Simulation summary

MgMnCo2 in P4/mmm, -2.25% biaxial strain in the (001) plane, other dimensions held; HSE03 (remark: doubtful: it relaxed to a cell whose proportions differ from the given one's by over 8%); total magnetic moment per atom 1.88 μ_B/atom
Y4Fe2In5 in P2/m; r2SCAN; total magnetic moment per atom 0.00 μ_B/atom
Ba2Ag2Sn in C2/c; r²SCAN+rVV10; total magnetic moment per atom 0.00 μ_B/atom
LiZnAlAs2 in P-4m2; HSE06; total magnetic moment per atom 0.00 μ_B/atom
La2Ni12P7 in P-6; r2SCAN; total magnetic moment per atom 0.00 μ_B/atom
FeAl2S4 in P-3m1; r²SCAN+rVV10; total magnetic moment per atom 0.00 μ_B/atom
ordered ScHf0.5Zr2.5 in I4mm; r2SCAN; total magnetic moment per atom 0.00 μ_B/atom
La2Mo3O12 in C2/c; r2SCAN; total magnetic moment per atom 0.00 μ_B/atom